Computed values

At the r2SCAN+rVV10 level, the V3S (110)/Ga2AsP (100) [zincblende (110)] interface (remark: this method failed a lab check: work of separation) shows a work of separation of 2.01 J/m². At the r2SCAN+rVV10 level, the Cr5B3 (112)/IrGe4 (10-10) interface shows a work of separation of 4.11 J/m², a shortest distance across of 2.22 Å and a contact potential of 0.387 eV.